First-principles data

interface of InP with InAlAs (6.25% In), pseudomorphic on InP(001) by HSE06 with spin–orbit coupling => band offset CBM(In₀.₀₆₂₅Al₀.₉₃₇₅As) − CBM(InP) 0.376 eV, band offset VBM(InP) − VBM(In₀.₀₆₂₅Al₀.₉₃₇₅As) -0.101 eV, theoretical energy gap of InP 1.38 eV, theoretical energy gap of In₀.₀₆₂₅Al₀.₉₃₇₅As 1.66 eV
In₃Al₂N₂As₃ in Imm2 by PBEsol => formation enthalpy -0.2 eV atom⁻¹
Zn₃Mn₂Ta₆O₂₀ in P1 by r²SCAN+U shifted to the HSE06 gap => lowest photon energy with direct absorption coefficient α_dir ≥ 1 μm⁻¹ 3.71 eV, theoretical excess of the optical onset over the energy gap 0.69 eV, lowest photon energy with direct absorption coefficient α_dir ≥ 10 μm⁻¹ 4.52 eV, direct-transition absorption coefficient α(589 nm) 0.00 per μm, ideal PCE at 0.5 μm absorber thickness (direct transitions only) 1.2 %
Sc₅Se₄ in I4/m by r²SCAN => ρ × λ (worst axis) 49.5 ×10⁻¹⁶ Ω m²
TiMo₇(312) slab in P4/mmm by r²SCAN => WF 4.0 eV
MnBiO₄ in Cmmm by r²SCAN => N(E) within ~0.2 eV of E_F 0.190 states/eV per atom, near-E_F spin polarization 25.79 %, maximum spin magnetic moment on a single atom 3.096 μ_B
ZnAl2SiO6 in C2/c, at 300 K by r²SCAN => cubic anharmonic force as a percentage of the harmonic force at classical thermal displacements 14, 100 × τ_4ph⁻¹/τ_total⁻¹ for heat-carrying modes 30, wave-like tunneling share of κ_L in percent 9
Sr₂Au₂BiSb in P6̄m2 by r²SCAN+rVV10 => strontium electric field gradient (V_zz) 0.42 ×10²¹ V/m², asymmetry parameter η of the Sr EFG tensor 0.00, magnitude of C_Q(Sr) 3.08 MHz, highest Sr NQR frequency 0.513 MHz, bismuth electric field gradient (V_zz) -50.7 ×10²¹ V/m², asymmetry parameter η of the Bi EFG tensor 0.00